First-principles data

At the r2SCAN+rVV10 level, Pb(NH3)2Cl2 (space group C2/m) shows an electron density of states mass of 1.2 m_e, an effective density of conduction states at 300 K of 3.2e+19 per cm³, a distance to the next conduction band of 1.19 eV, a hole mass of 2.0 m_e, a hole density of states mass of 3.8 m_e and an effective density of valence states at 300 K of 1.9e+20 per cm³.
At the r2SCAN meta-GGA level, tetragonal Sc$_{2}$HfRh$_{9}$ (space group P4/mmm, #123) shows a states at Fermi level with spin-orbit coupling of 0.94 per eV per atom and a cohesive energy with spin-orbit coupling of 5.80 eV/atom.